Calculated properties

Q: What does PBE give for V6Pd [Cmmm]?
A: The net moment per formula unit is 0.00 μB.

Q: What does r2SCAN give for CeGa2 [P6/mmm]?
A: The net moment per formula unit is 1.05 μB.

Task: estimate the r2SCAN result for AgCu<sub>3</sub>S<sub>2</sub> [P2<sub>1</sub>].
Answer: net moment per formula unit 0.00 μB

Task: estimate the r2SCAN result for ZnNiO<sub>2</sub> [Pmmm].
Answer: net moment per formula unit 0.00 μB

Task: estimate the PBE+U result for Rb2Nb4V2O13 [C2/m].
Answer: net moment per formula unit 0.00 μB

Q: What does revPBE give for WFe2 [P63/mmc] (remark: doubtful)?
A: The net moment per formula unit is 1.11 μB.

Task: estimate the r2SCAN+U result for Ag3Ni2F7 [P-1].
Answer: net moment per formula unit 0.00 μB

Q: What does PBEsol+SOC give for CeBr<sub>3</sub> [P6<sub>3</sub>/m]?
A: The net moment per formula unit is 0.94 μB.

Q: What does r2SCAN give for CoPtO2 [R-3m]?
A: The net moment per formula unit is 0.00 μB.

Q: What does r2SCAN+rVV10 give for Y<sub>3</sub>Bi<sub>5</sub>Se<sub>5</sub>S<sub>7</sub> [Pm]?
A: The net moment per formula unit is 0.00 μB.

Task: estimate the r2SCAN result for FeNi15Ga2Sb2 [R-3m].
Answer: net moment per formula unit 7.17 μB

Task: estimate the r2SCAN result for Ti<sub>6</sub>Ga<sub>2</sub>O [Fm-3m].
Answer: net moment per formula unit 0.00 μB

Q: What does PBE give for GaVCSn [P3m1]?
A: The net moment per formula unit is 0.33 μB.

Task: estimate the r2SCAN result for Ac<sub>3</sub>PdPt<sub>2</sub>Sn<sub>3</sub> [P-62m].
Answer: net moment per formula unit 0.00 μB

Q: What does M06-SX give for CuP<sub>2</sub>VS<sub>6</sub> [P2/c] (remark: not the ground state)?
A: The net moment per formula unit is 2.0 μB.

Task: estimate the r2SCAN result for Li2Ni2N [P4/mmm] (remark: the magnetic order is undecided).
Answer: net moment per formula unit 0.00 μB

Q: What does r2SCAN give for Tl<sub>4</sub>MoO<sub>5</sub> [P2<sub>1</sub>]?
A: The net moment per formula unit is 0.00 μB.

Q: What does HSE06 give for TmIn3 [Pm-3m] (remark: other calculations of this phase find no net moment)?
A: The net moment per formula unit is 1.01 μB.

Q: What does PBEsol give for MoFe<sub>2</sub>B<sub>4</sub> [Immm] (remark: other calculations of this phase find no net moment)?
A: The net moment per formula unit is 1.37 μB.

Q: What does optB88-vdW give for V<sub>2</sub>Pd<sub>3</sub>Au<sub>3</sub> [Fmmm] (remark: another spin order may be lower)?
A: The net moment per formula unit is 5.25 μB.

Task: estimate the r2SCAN result for SrNbWO<sub>6</sub> [Pmn2<sub>1</sub>] (remark: the magnetic order is undecided).
Answer: net moment per formula unit 0.30 μB

Q: What does r2SCAN give for LaLuSe<sub>3</sub> [Pnma]?
A: The net moment per formula unit is 0.00 μB.

Q: What does r2SCAN+rVV10 give for ClOF3 [Cm]?
A: The net moment per formula unit is 0.00 μB.

Task: estimate the r2SCAN+rVV10 result for Rb<sub>2</sub>Ge<sub>2</sub>Se<sub>5</sub> [I-42m].
Answer: net moment per formula unit 0.00 μB